First-principles data

CsCl-type ruthenium monosilicide [Pm-3m]
functional: DFT (r2SCAN)
resistivity rise at 300 K: 0.38 % per K
resistivity at 77 K: 0.63 μΩ cm
resistivity of 8nm wire along best of three axes at 300 K: 25 μΩ cm
current weighted mean free path at 300 K: 44 nm
Drude lifetime at 300 K: 33 fs
electronic thermal conductivity by Wiedemann Franz at 300 K: 160 W/(m K)